tetragonal La₂FeZnN (space group P4/mmm) by r2SCAN → energy above the ground-state hull 79 meV/atom, E_coh 4.43 eV per atom, total DOS at the Fermi energy 0.36 per eV per atom, band-structure Sommerfeld coefficient γ_band 4.30 mJ/(mol K²), D_calc 6.59 g/cm³
Na3Sc2ZrS6 (space group C2/m) by r2SCAN → energy above the ground-state hull 17 meV/atom, E_coh 4.81 eV per atom, total DOS at the Fermi energy 0.37 per eV per atom, band-structure Sommerfeld coefficient γ_band 10.3 mJ/(mol K²), D_calc 3.06 g/cm³
MoPt2 (space group Cmcm) by r2SCAN → energy above the ground-state hull 28 meV/atom, E_coh 6.02 eV per atom, total DOS at the Fermi energy 0.69 per eV per atom, band-structure Sommerfeld coefficient γ_band 4.89 mJ/(mol K²), D_calc 17.79 g/cm³, formation energy with SOC -0.344 eV per atom
rhombohedral Ba₃SmInS₆ (space group R-3c) by r²SCAN+rVV10 → lattice vibrational entropy at 50 K 48 J/(mol K), lattice vibrational entropy at 100 K 142 J/(mol K), lattice vibrational entropy at 200 K 292 J/(mol K), lattice vibrational entropy at 298 K 392 J/(mol K), lattice vibrational entropy at 600 K 578 J/(mol K), lattice vibrational entropy at 1000 K 716 J/(mol K)